{"compound": "TlPb2BrCl6", "space_group": "C2/m", "method": "r²SCAN+rVV10", "unit-cell volume [Å³]": 1132, "number of formula units Z": 4}
{"compound": "ZrO2", "space_group": "C2/m", "method": "SevenNet-0 (machine-learned potential)", "volume of the unit cell (Z = 8) [Å³]": 369.8}
{"compound": "SnY6As2Se3", "space_group": "C2/m", "method": "r²SCAN+rVV10", "volume of the unit cell [Å³]": 601.9, "number of formula units Z": 2, "volume per atom [Å³]": 25.08}
{"compound": "AlIn2BP4", "space_group": "Cm", "method": "GGA-PBEsol", "conventional cell volume (16 atoms) [Å³]": 322.2}